C5H5CuN6O (space group P21/c) by r2SCAN+rVV10 shifted to the HSE06 gap -> n(0) 2.07, electronic dielectric constant 4.30, real part of the complex refractive index at 589 nm 2.10, long-wavelength Δn 0.712, 589 nm birefringence 0.562, direct absorption onset at α = 1 μm⁻¹ 1.35 eV
NaBaP₃O₉ (space group P2₁2₁2₁) by r2SCAN shifted to the HSE06 gap -> n(0) 1.58, electronic dielectric constant 2.49, real part of the complex refractive index at 589 nm 1.59, long-wavelength Δn 0.011, 589 nm birefringence 0.011, Abbe number Vd 80